Computed values

compound & symmetry & system & method & remark & result \\
\hline
Mn$_{8}$Ga & I4/mmm, tetragonal & - & PBEsol+DMFT & - & coefficient of the T-linear term in the electronic heat capacity 47.628 mJ/(mol K²) \\
ThGeO$_{4}$ & I4$_{1}$/amd, tetragonal & - & r²SCAN & - & heat capacity at 50 K and constant volume 19.2 J/(mol K); heat capacity at 100 K and constant volume 52.8 J/(mol K); heat capacity at 200 K and constant volume 93.6 J/(mol K); heat capacity at 298 K and constant volume 114.6 J/(mol K); heat capacity at 600 K and constant volume 138.0 J/(mol K); heat capacity at 1000 K and constant volume 145.2 J/(mol K) \\
Ti$_{3}$Zn & Pm$\bar{3}$m, cubic & - & PBEsol+DMFT & - & coefficient of the T-linear term in the electronic heat capacity 12.100 mJ/(mol K²) \\
RbCdIn$_{6}$ & P4/mmm, tetragonal & - & r²SCAN & - & E_above_hull 1 meV atom⁻¹; energy of cohesion 2.19 eV per atom; density of states at the Fermi level 0.28 per eV per atom; γ$_{bare}$ 5.20 mJ/(mol K²); volumetric mass density 6.17 g cm⁻³ \\
MgCd$_{2}$Te$_{3}$ & Cc, monoclinic & - & r²SCAN+rVV10 & - & heat capacity at 50 K and constant volume 72.0 J/(mol K); heat capacity at 100 K and constant volume 113.4 J/(mol K); heat capacity at 200 K and constant volume 138.0 J/(mol K); heat capacity at 298 K and constant volume 144.0 J/(mol K); heat capacity at 600 K and constant volume 148.2 J/(mol K); heat capacity at 1000 K and constant volume 149.4 J/(mol K) \\
V6N & P-31m & on the lattice of Mn6N & PBEsol+DMFT & - & coefficient of the T-linear term in the electronic heat capacity 27.013 mJ/(mol K²) \\
Pd$_{5}$Al & P4/mmm, tetragonal & - & PBEsol+DMFT & - & coefficient of the T-linear term in the electronic heat capacity 11.442 mJ/(mol K²) \\
Rh$_{8}$Fe & I4/mmm, tetragonal & P = 4 GPa & PBEsol+DMFT & - & coefficient of the T-linear term in the electronic heat capacity 64.044 mJ/(mol K²) \\
Mg2Rh3Al & Cmmm & - & r²SCAN & - & E_above_hull 2 meV atom⁻¹; energy of cohesion 4.64 eV per atom; density of states at the Fermi level 0.35 per eV per atom; γ$_{bare}$ 4.98 mJ/(mol K²); volumetric mass density 7.52 g cm⁻³ \\
Fe$_{3}$B$_{2}$ & Immm, orthorhombic & - & r²SCAN & - & E_above_hull 85 meV atom⁻¹; energy of cohesion 5.44 eV per atom; density of states at the Fermi level 0.48 per eV per atom; γ$_{bare}$ 5.65 mJ/(mol K²); volumetric mass density 7.01 g cm⁻³ \\
LiGeTaO5 & P21/c & - & r²SCAN & - & heat capacity at 50 K and constant volume 20.8 J/(mol K); heat capacity at 100 K and constant volume 58.4 J/(mol K); heat capacity at 200 K and constant volume 114.4 J/(mol K); heat capacity at 298 K and constant volume 145.6 J/(mol K); heat capacity at 600 K and constant volume 181.6 J/(mol K); heat capacity at 1000 K and constant volume 192.0 J/(mol K) \\
Ca$_{2}$La$_{3}$Pd$_{4}$ & P2$_{1}$/c, monoclinic & - & r²SCAN & - & E_above_hull 29 meV atom⁻¹; energy of cohesion 4.31 eV per atom; density of states at the Fermi level 0.64 per eV per atom; γ$_{bare}$ 13.68 mJ/(mol K²); volumetric mass density 6.46 g cm⁻³ \\
AsTe$_{3}$Se$_{6}$ glass & - & - & r²SCAN+rVV10 & a learned potential made the glass & vibrational entropy at 300 K 5.59 k_B per atom; ZPE 21.7 meV atom⁻¹ \\
Pt$_{6}$Zn$_{2}$B & Fm$\bar{3}$m, cubic & - & r²SCAN & - & E_above_hull 0.0 meV atom⁻¹; energy of cohesion 5.22 eV per atom; density of states at the Fermi level 0.50 per eV per atom; γ$_{bare}$ 10.53 mJ/(mol K²); volumetric mass density 16.89 g cm⁻³; SOC-corrected formation energy -0.379 eV per atom \\
Ba$_{2}$EuNpO$_{6}$ & P2$_{1}$/c, monoclinic & - & r²SCAN & - & E_above_hull 0.0 meV atom⁻¹; energy of cohesion 6.06 eV per atom; density of states at the Fermi level 0.40 per eV per atom; γ$_{bare}$ 9.4 mJ/(mol K²); volumetric mass density 7.49 g cm⁻³; SOC-corrected formation energy -3.313 eV per atom \\
Th$_{5}$SbTe$_{4}$ & P4/mmm, tetragonal & - & r²SCAN+rVV10, harmonic & - & highest r2SCAN phonon frequency 142 cm-1; vibrational entropy S$_{vib}$ at 298 K (r2SCAN) 441 J/(mol K); largest imaginary phonon frequency (r2SCAN, given as negative, 0 if none) 0 cm-1; r2SCAN rms vibrational amplitude of Te per Cartesian direction at 0 K 0.0358 Å; average vibrational frequency of Te (r2SCAN) 109 cm-1; ⟨F⟩_Te (r²SCAN) 92 N/m \\
Cs$_{2}$UNp$_{2}$Te$_{6}$ & C2/m, monoclinic & - & r²SCAN+rVV10 & - & energy of cohesion 4.26 eV per atom; density of states at the Fermi level 0.07 per eV per atom; γ$_{bare}$ 2.0 mJ/(mol K²); volumetric mass density 6.07 g cm⁻³; SOC-corrected formation energy -1.276 eV per atom \\
CaInBi$_{4}$ & Cmcm, orthorhombic & - & r²SCAN+rVV10 & - & E_above_hull 122 meV atom⁻¹; energy of cohesion 2.73 eV per atom; density of states at the Fermi level 0.56 per eV per atom; γ$_{bare}$ 7.98 mJ/(mol K²); volumetric mass density 8.74 g cm⁻³; SOC-corrected formation energy -0.230 eV per atom \\
TlSbTe$_{2}$ & R$\bar{3}$m, rhombohedral & - & r²SCAN+rVV10 & - & S$_{vib}$ at 50 K 52.0 J/(mol K); S$_{vib}$ at 100 K 108.4 J/(mol K); S$_{vib}$ at 200 K 173.6 J/(mol K); S$_{vib}$ at 298 K 212.8 J/(mol K); S$_{vib}$ at 600 K 282.0 J/(mol K); S$_{vib}$ at 1000 K 333.2 J/(mol K) \\
Sr$_{2}$WN$_{3}$ & P$\bar{1}$, triclinic & - & r²SCAN & - & S$_{vib}$ at 50 K 15.6 J/(mol K); S$_{vib}$ at 100 K 50.4 J/(mol K); S$_{vib}$ at 200 K 111.6 J/(mol K); S$_{vib}$ at 298 K 156.6 J/(mol K); S$_{vib}$ at 600 K 249.0 J/(mol K); S$_{vib}$ at 1000 K 322.2 J/(mol K) \\
ordered Hg$_{0.5}$Zn$_{0.5}$Te & Pna2$_{1}$, orthorhombic & - & r²SCAN+rVV10 & - & heat capacity at 50 K and constant volume 25.8 J/(mol K); heat capacity at 100 K and constant volume 40.0 J/(mol K); heat capacity at 200 K and constant volume 47.0 J/(mol K); heat capacity at 298 K and constant volume 48.6 J/(mol K); heat capacity at 600 K and constant volume 49.6 J/(mol K); heat capacity at 1000 K and constant volume 49.8 J/(mol K) \\
HgSnS & P2$_{1}$/m, monoclinic & - & r²SCAN+rVV10 & - & S$_{vib}$ at 50 K 42.0 J/(mol K); S$_{vib}$ at 100 K 76.5 J/(mol K); S$_{vib}$ at 200 K 121.5 J/(mol K); S$_{vib}$ at 298 K 149.7 J/(mol K); S$_{vib}$ at 600 K 201.0 J/(mol K); S$_{vib}$ at 1000 K 239.1 J/(mol K) \\
TiNb$_{2}$Mn$_{3}$ & P4/mmm, tetragonal & under uniaxial strain of +2.4% in the [001] direction & PBEsol+DMFT & - & coefficient of the T-linear term in the electronic heat capacity 19.968 mJ/(mol K²) \\
Sr2Ca2Pt3 & R-3m & - & r²SCAN & - & E_above_hull 59 meV atom⁻¹; energy of cohesion 4.38 eV per atom; density of states at the Fermi level 0.29 per eV per atom; γ$_{bare}$ 4.83 mJ/(mol K²); volumetric mass density 7.70 g cm⁻³; SOC-corrected formation energy -0.786 eV per atom \\